| compound | space group | system | method | lattice parameter along the a axis [Å] | b lattice parameter [Å] | unit-cell parameter c [Å] | ρ [g/cc] | mean NN distance [Å] | minimum first-shell coordination distance d_min of Pt [Å] |
|---|---|---|---|---|---|---|---|---|---|
| PtNiNb₅Ti | Pmm2 | -0.75% isotropic strain within the (100) plane | r2SCAN meta-GGA | 5.118 | 5.076 | 5.049 | 9.701 | 2.587 | 2.802 |